First-principles data

Q: What does r2SCAN meta-GGA give for stannite CdCu₂GeS₄ (temp. 300 K)?
A: The cubic forces at classical thermal displacements percent of harmonic is 21, the four phonon percent of heat carrying phonons scattering is 18 and the tunnelling percent of conductivity is 3.

Task: estimate the r2SCAN meta-GGA result for BeCu₂GeSe₄ (I4̄2m).
Answer: density 5.37 g/cm³, energy above competing phases 36 meV/atom and cohesive energy 3.63 eV/atom

Task: estimate the r2SCAN meta-GGA result for O₅Te₂ (P2₁).
Answer: electron density of states mass 1.5 m_e, effective density of conduction states at 300 K 4.5e+19 per cm³, distance to the next conduction band 2.07 eV, hole mass 3.8 m_e, hole density of states mass 5.3 m_e and effective density of valence states at 300 K 3.1e+20 per cm³

Task: estimate the r2SCAN+SOC result for Ba₂O₆PtSn (R3̄m).
Answer: valence spin splitting 0.00 meV, valence spin splitting coefficient α 0.00 eV Å, conduction spin splitting 0.00 meV and conduction spin splitting coefficient α 0.00 eV Å

Task: estimate the r2SCAN with HSE06 band edges result for the point defect Hᵢ in H₆MgSr₂ (P3̄m1) (in equilibrium with the competing phases the host would decompose into).
Answer: formation energy with Fermi level at valence band top (charge +1) -0.52 eV and formation energy with Fermi level at valence band top (charge -1) 4.40 eV

Q: What does HSE06 hybrid DFT give for CaMo₂O₈Tb (I4̄) (remark: 4f moments left out)?
A: The sizes of the largest moments within atomic spheres (Mo) is 0.45 μB.

Task: estimate the HSE06 hybrid DFT result for Ba₃OP₃Ta (Pnma).
Answer: calculated least direct gap 1.78 eV, calculated band gap with spin-orbit coupling 1.74 eV and calculated least direct gap with spin-orbit coupling 1.77 eV

Task: estimate the r2SCAN meta-GGA result for MgO₈Zn₇ (P3m1) (temp. 300 K).
Answer: lattice thermal conductivity 29 W/(m K), isotopically pure lattice thermal conductivity 31 W/(m K), lattice thermal conductivity in 100 nm grains 13 W/(m K), lattice thermal diffusivity 10 mm²/s, isochoric heat capacity 2.78 MJ/(m³ K) and heat capacity weighted anharmonic linewidth percent of frequency 0.90

Task: estimate the r2SCAN, with independent particles result for Si₄TiW (P4/mmm).
Answer: film's extinction coefficient k at 365 nm 2.35 and film's refractive index n at 365 nm 3.65

Task: estimate the PET-MAD-S 1.6 (machine-learned potential) result for Nb2HfC3 (Immm).
Answer: formation energy -0.85 eV per atom

Q: What does PET-OMat-S (machine-learned potential) give for AlB₂GaIn₂Sb₆ (P1) (remark: without LO-TO splitting)?
A: The highest zone-center phonon frequency is 520 cm⁻¹.

Q: What does HSE06 hybrid DFT give for F₆GaSb (C2/m)?
A: The calculated band gap is 5.01 eV.

Task: estimate the MACE-MPA-0 (machine-learned potential) result for a neutral K vacancy (site 2 of 2) in K3InCl6 (R-3) (30-atom cell, from the pure elements).
Answer: formation energy 3.87 eV

Q: What does r2SCAN+U shifted to the HSE06 gap give for Ba₂O₁₀W₃ (C2/m)?
A: The calculated onset above band gap is 0.16 eV, the onset of direct absorption at 10 per μm is 3.04 eV, the direct absorption at 589 nm is 4.2 per μm and the efficiency of an ideal solar cell 0.5 μm thick by direct absorption is 26.1 %.

Task: estimate the r2SCAN+rVV10 result for the Hf-terminated orthorhombic perovskite-structured SrHfO₃(101)–In(101) interface (remark: this method failed a lab check: a work of adhesion's change between two substrates).
Answer: work of separation 0.75 J/m², work of adhesion (at most twice the metal's surface energy) 0.75 J/m² and contact angle 63 degrees

Q: What does r2SCAN+rVV10 give for the AgAsIn₂Se₂ (101) surface (I4̄m2) (In-terminated, with As beneath)?
A: The work function is 3.55 eV.

Q: What does r2SCAN meta-GGA give for the H-terminated diamond(001)–PdPb₂ interface?
A: The interface energy is 0.54 J/m².

Q: What does r2SCAN+rVV10 give for Ba₂GeZn (R3m)?
A: The calculated band gap is 0.00 eV.

Q: What does r2SCAN+D3(BJ)-ATM give for Rb3KI4 (Cmmm) (-2% biaxial strain in the (001) plane) (remark: without LO-TO splitting)?
A: The highest zone-center phonon frequency is 117 cm⁻¹.

Q: What does r2SCAN meta-GGA give for bixbyite-type O₃Pr₂?
A: The highest polar longitudinal frequency is 559 cm-1.

Q: What does r2SCAN meta-GGA give for SrMgGe2 (Pnma)?
A: The plasma frequency is 2.29 eV, the rms Fermi velocity is 4.40 ×10⁵ m/s, the resistivity times mean free path is 45.0 ×10⁻¹⁶ Ω m², the lowest plasma frequency is 1.52 eV, the highest plasma frequency is 3.19 eV and the resistivity times mean free path along best axis is 25.5 ×10⁻¹⁶ Ω m².

Q: What does r2SCAN+rVV10 give for GaSb₂Sm (C222₁)?
A: The states at Fermi level with spin-orbit coupling is 0.20 per eV per atom.

Task: estimate the DFT-LDA result for HgRb₂Te (Fm3̄m).
Answer: formation energy -0.74 eV per atom

Task: estimate the r2SCAN+rVV10 result for CeCsHgTe₃ (Cmcm).
Answer: volume 38.4 Å³ per atom